Computed values

Q: What does r²SCAN give for Zr$_{2}$NbCu (P4/mmm)?
A: The interband ε2 (3 eV) is 14 and the interband ε2 (5 eV) is 12.

Q: What does r²SCAN give for Ba$_{2}$MgAu$_{4}$Al$_{3}$ (P$\bar{4}$m2)?
A: The interband ε2 (0.5 eV) is 76, the interband ε2 (0.75 eV) is 42, the interband ε2 (1 eV) is 34, the interband ε2 (1.25 eV) is 30, the interband ε2 (1.5 eV) is 26 and the interband ε2 (2 eV) is 16.

Task: estimate the r²SCAN result for Ba3In2GeSi (Imm2).
Answer: interband ε2 (0.5 eV) 7.8, interband ε2 (0.75 eV) 8.6, interband ε2 (1 eV) 11, interband ε2 (1.25 eV) 13, interband ε2 (1.5 eV) 12 and interband ε2 (2 eV) 14

Q: What does r²SCAN give for Ba$_{2}$InAl (Imm2)?
A: The interband ε2 (3 eV) is 14 and the interband ε2 (5 eV) is 3.4.

Task: estimate the r²SCAN result for Au$_{5}$ZnIn (Cmcm).
Answer: interband ε2 (0.5 eV) 70, interband ε2 (0.75 eV) 37, interband ε2 (1 eV) 29, interband ε2 (1.25 eV) 30, interband ε2 (1.5 eV) 29 and interband ε2 (2 eV) 17

Task: estimate the r²SCAN result for Sc$_{3}$Au$_{4}$Si$_{4}$ (Immm).
Answer: interband ε2 (0.5 eV) 35, interband ε2 (0.75 eV) 21, interband ε2 (1 eV) 21, interband ε2 (1.25 eV) 21, interband ε2 (1.5 eV) 23 and interband ε2 (2 eV) 23

Task: estimate the r²SCAN result for Ba2Cu3AlGe4 (P-4m2).
Answer: interband ε2 (0.5 eV) 57, interband ε2 (0.75 eV) 26, interband ε2 (1 eV) 16, interband ε2 (1.25 eV) 13, interband ε2 (1.5 eV) 11 and interband ε2 (2 eV) 10

Task: estimate the r²SCAN+rVV10 result for CaEuPBr (R3m).
Answer: interband ε2 (3 eV) 4.4 and interband ε2 (5 eV) 4.5

Task: estimate the r²SCAN result for LaCu$_{4}$Si$_{3}$ (P4/mmm).
Answer: interband ε2 (0.5 eV) 57, interband ε2 (0.75 eV) 28, interband ε2 (1 eV) 17, interband ε2 (1.25 eV) 12, interband ε2 (1.5 eV) 14 and interband ε2 (2 eV) 7.8

Q: What does r²SCAN give for ZrAu$_{6}$Zn$_{5}$ (Cmmm)?
A: The interband ε2 (3 eV) is 11 and the interband ε2 (5 eV) is 5.5.

Q: What does r²SCAN give for Ta$_{2}$VMn (P4/mmm)?
A: The interband ε2 (0.5 eV) is 84, the interband ε2 (0.75 eV) is 48, the interband ε2 (1 eV) is 37, the interband ε2 (1.25 eV) is 32, the interband ε2 (1.5 eV) is 24 and the interband ε2 (2 eV) is 24.

Task: estimate the r²SCAN result for Ni$_{3}$As (Cmcm).
Answer: interband ε2 (0.5 eV) 114, interband ε2 (0.75 eV) 65, interband ε2 (1 eV) 38, interband ε2 (1.25 eV) 33, interband ε2 (1.5 eV) 25 and interband ε2 (2 eV) 19